Calculated properties

We ran vdW-DF3-opt2 on TlAsSe2 in P21/c and found that its unit cell volume (Z = 16) is 1748 Å³ and its volume per atom is 27.31 Å³.
We ran r²SCAN on Fe8Al3 in R-3m and found that its volume of the conventional unit cell (hexagonal axes) is 401.3 Å³ and its number of atoms in the cell is 33.
When Zr3MgAs in Pm-3m is calculated with vdW-DF-cx, the conventional cell volume (Z = 1) is 126.0 Å³.
When Co3Mo2Si4 in Imm2 is calculated with r²SCAN, the unit cell volume (Z = 2) is 243.7 Å³ and the volume per atom is 13.54 Å³.
When Co2FeNi in Pmm2 is calculated with MEAM (force field), the unit-cell volume (4 atoms) is 45.03 Å³.
When Ag3Au in Cmcm is calculated with PET-OMat-S (machine-learned potential), the unit cell volume (Z = 4) is 285.6 Å³.
We ran PET-OMAD-S (machine-learned potential) on Au2C3S3 in P-1 and found that its unit-cell volume (Z = 2) is 282.4 Å³.
When SnPbO4 in P2/c is calculated with r²SCAN, the unit-cell volume (Z = 2) is 153.6 Å³.
We ran r²SCAN on A15 Mo3Ge in Pm-3n and found that its volume of the conventional unit cell is 120.4 Å³, its number of formula units Z is 2 and its volume per atom is 15.05 Å³.
When PbCaSrBaSe4 in P2/m is calculated with MACE-MPA-0 (machine-learned potential), the unit-cell volume is 251.9 Å³ and the number of formula units Z is 1.
We ran r²SCAN on SnSi7N10 in P21/m and found that its unit-cell volume (36 atoms) is 448.2 Å³.
When BiRb in Pmma is calculated with vdW-DF-cx, the unit cell volume (Z = 2) is 150.2 Å³.
We ran PET-MAD-S 1.6 (machine-learned potential) on CuZr in R-3m (remark: doubtful: it relaxed to a cell whose proportions differ from the given one's by over 8%) and found that its cell volume (hexagonal axes) is 107.9 Å³ and its number of formula units Z is 3.
We ran GGA-PBEsol on MoNb2Ti2N5 in Cm and found that its cell volume is 197.9 Å³, its number of formula units Z is 2 and its volume per atom is 9.896 Å³.
We ran HSE on Hf7P3 in P63mc and found that its volume of the unit cell (20 atoms) is 373.0 Å³ and its volume per atom is 18.65 Å³.
We ran PET-OMat-S (machine-learned potential) on InNaO2 in R-3m and found that its unit-cell volume (hexagonal axes) is 190.0 Å³, its number of formula units Z is 3 and its volume per atom is 15.83 Å³.
When Mn2Al3In in Fmmm is calculated with PET-OMat-S (machine-learned potential), the cell volume is 414.6 Å³ and the number of atoms in the cell is 24.
When NbRuO4 in Cmmm is calculated with PET-OMat-S (machine-learned potential), the cell volume V is 138.6 Å³ and the number of formula units Z is 2.
When WC-type NbN in P-6m2 is calculated with r²SCAN, the volume of the conventional unit cell (2 atoms) is 21.72 Å³ and the volume per atom is 10.86 Å³.
When V2RbCsN4 in F-43m is calculated with PET-MAD-S 1.6 (machine-learned potential), the unit cell volume is 566.4 Å³ and the number of formula units Z is 4.
When Bi2Ta3Hf3 in R32 is calculated with r²SCAN, the unit cell volume (hexagonal axes, 24 atoms) is 497.8 Å³ and the volume per atom is 20.74 Å³.
We ran PET-OMat-S+D3(BJ) (machine-learned potential) on SnMnNa2Te4 in P-4 (remark: doubtful: it relaxed to a cell whose proportions differ from the given one's by over 8%) and found that its volume of the unit cell is 260.1 Å³ and its number of formula units Z is 1.
We ran r²SCAN+U on inverse spinel Al2NiO4 in Imma and found that its unit cell volume is 260.4 Å³, its number of atoms in the cell is 28 and its volume per atom is 9.300 Å³.
When FeMnCoO3F in Pnma is calculated with r²SCAN+U, the unit cell volume is 323.1 Å³ and the number of atoms in the cell is 28.